| Crystal | Space group | Theory | Remark | Result |
|---|---|---|---|---|
| RuCo₃Ge₂Si₂ | Cm | MACE-MPA-0 (machine-learned potential) | - | volume of the unit cell 211.6 Å³; number of atoms in the cell 16 |
| YAgTe₂ | P-42₁m | LDA | - | volume of the unit cell (Z = 2) 219.3 Å³ |
| Pt₂NiAl₄ | R-3m | LAK | - | volume of the unit cell (hexagonal axes, 21 atoms) 314.2 Å³ |
| PtCo₂Ni | P3m1 | GGA-PBEsol | - | volume of the unit cell 47.49 Å³; number of formula units Z 1 |
| MgHf₂Sn | P4/mmm | GGA-PBEsol | - | volume of the unit cell (4 atoms) 82.46 Å³ |
| Ti2CO2 | I-4m2 | SevenNet-0+D3(BJ) (machine-learned potential) | doubtful: it relaxed to a cell whose proportions differ from the given one's by over 8% | volume of the unit cell (Z = 2) 112.5 Å³ |
| SnGePb₄ | P-3m1 | GGA-PBEsol | - | volume of the unit cell 437.3 Å³; number of atoms in the cell 12; volume per atom 36.44 Å³ |
| BaPtH₃ | I4/mcm | GGA-PBEsol | - | volume of the unit cell 256.0 Å³; number of atoms in the cell 20 |
| NiAs-type TiS | - | GGA-PBEsol | - | volume of the unit cell (4 atoms) 57.18 Å³ |
| BaPd₂P₄ | I4/mmm | r²SCAN | - | volume of the unit cell 279.3 Å³; number of atoms in the cell 14 |
| AlBAs₂ | P-4m2 | r²SCAN+D3(BJ) | - | volume of the unit cell 142.5 Å³; number of atoms in the cell 8 |
| In₂AlP₂As | P3m1 | LAK | - | volume of the unit cell (Z = 1) 153.7 Å³; volume per atom 25.62 Å³ |
| SbSBr | Pnma | LDA | - | volume of the unit cell (Z = 4) 291.2 Å³; volume per atom 24.27 Å³ |
| rock-salt ZrC | Fm-3m | r²SCAN | - | volume of the unit cell (Z = 4) 104.6 Å³ |
| In₂B₄As₃Sb₃ | P3m1 | HSE06 | - | volume of the unit cell 243.9 Å³; number of formula units Z 1 |
| BaPd₂P₂ | I4/mmm | r²SCAN | - | volume of the unit cell 189.8 Å³; number of atoms in the cell 10 |
| CaCoCrVSe6 | P1 | r²SCAN | - | volume of the unit cell (Z = 8) 1668 Å³ |
| TaCu | P4/mmm | GGA-PBEsol | - | volume of the unit cell (2 atoms) 29.16 Å³; volume per atom 14.58 Å³ |
| SnGe₄SiN₈ | Pm | MACE-MPA-0+D3(BJ) (machine-learned potential) | - | volume of the unit cell (14 atoms) 178.9 Å³ |
| SrZn₁₅SnGe₁₅Sb₃₂ | P-4 | HSEsol | - | volume of the unit cell (64 atoms) 1846 Å³ |
| SrCa3Au2O4Cl2 | Pm | HSE06 | - | volume of the unit cell 238.2 Å³; number of atoms in the cell 12 |
| α-Sb₂Te₃ | - | rev-vdW-DF2 | - | volume of the unit cell (hexagonal axes, 15 atoms) 491.1 Å³ |
| B2 ZnRh | - | optB88-vdW | - | volume of the unit cell (2 atoms) 27.54 Å³ |
| PbSiCSn | Pmm2 | GGA-PBEsol | - | volume of the unit cell (Z = 1) 88.78 Å³ |